Computed values

- Sn2Ba3P4 (P21/c, no. 14), V_Ba defect, 4e site at (0.23, 0.06, 0.55), most favorable growth conditions for the defect: r2SCAN+rVV10 with HSE06 band edges (remark: further charges may be stable) formation energy (E_F = E_g/2) 2.39 eV
- Sc4SeS5 (C2/m, no. 12), Co_Sc defect, Wyckoff 4i, x = 0.18, y = 0, z = 0.12, growth conditions giving the defect its lowest formation energy: r2SCAN with HSE06 band edges formation energy (E_F = E_g/2) 1.31 eV
- LiCl·H2O (Cmcm, no. 63), Cl_O defect, Δμ at the growth limit of lowest defect ΔH_f: r2SCAN with HSE06 band edges formation energy (E_F = E_g/2) 2.91 eV
- SbO2F (Cc, no. 9), V_F defect, in equilibrium with the host's decomposition products: r2SCAN with HSE06 band edges (remark: further charges may be stable) formation energy (E_F = E_g/2) 1.09 eV
- RhLaO3 (Pnma, no. 62), N_O defect, Wyckoff position 8d at (0.2, 0.55, 0.7), chemical potential limit that minimizes the defect formation energy: r2SCAN with HSE06 band edges formation energy (E_F = E_g/2) 2.63 eV
- NaRhZrO4 (Imma), Mg on Na's site, in the growth that favours it most: r2SCAN with HSE06 band edges formation energy (E_F = E_g/2) 0.40 eV
- TiZnF6 (R-3, no. 148), V_F defect, Δμ at the growth limit of lowest defect ΔH_f: r2SCAN with HSE06 band edges formation energy (E_F = E_g/2) -0.82 eV
- TaZnO3F (P-1, no. 2), Al_Zn defect, Δμ at the growth limit of lowest defect ΔH_f: r2SCAN with HSE06 band edges (remark: further charges may be stable) formation energy (E_F = E_g/2) 0.13 eV
- NbK3Se4 (Pnma, no. 62), As_Se defect, Wyckoff 4c, x = 0.48, y = 0.25, z = 0.08, in the chemical potential limit that most favors the defect: r2SCAN+rVV10 with HSE06 band edges (remark: further charges may be stable) formation energy (E_F = E_g/2) 1.11 eV
- Mg3SrSiN4 (I41/a, no. 88), Al_Mg defect, 16f (0.02, 0.41, 0.56), growth conditions giving the lowest defect formation energy: r2SCAN with HSE06 band edges formation energy (E_F = E_g/2) -0.06 eV
- ZnCdS2 (Pna21, no. 33), Li_Cd defect, Δμ at the growth limit of lowest defect ΔH_f: r2SCAN with HSE06 band edges formation energy (E_F = E_g/2) 0.12 eV
- columbite TiO2, Ti_i defect, Δμ at the growth limit of lowest defect ΔH_f: r2SCAN with HSE06 band edges (remark: further charges may be stable) formation energy (E_F = E_g/2) -3.53 eV
- icosahedral boron arsenide (B6As), Te_As defect, Δμ at the growth limit of lowest defect ΔH_f: r2SCAN with HSE06 band edges (remark: further charges may be stable) formation energy (E_F = E_g/2) 0.74 eV
- Sc2NdNa3Te6 (C2/m, no. 12), F_Te defect, Wyckoff 8j, (x, y, z) = (0.25, 0.18, 0.27), defect E_f minimized over growth conditions: r2SCAN+rVV10 with HSE06 band edges formation energy (E_F = E_g/2) 0.55 eV
- Al2InSb3 (Cc, no. 9), Sb_In defect, Δμ at the growth limit of lowest defect ΔH_f: r2SCAN+rVV10 with HSE06 band edges (remark: further charges may be stable) formation energy (E_F = E_g/2) 1.59 eV
- Cu2Ga2TeS3 (C2), N on Te's site, in the growth that favours it most: r2SCAN with HSE06 band edges formation energy (E_F = E_g/2) 1.75 eV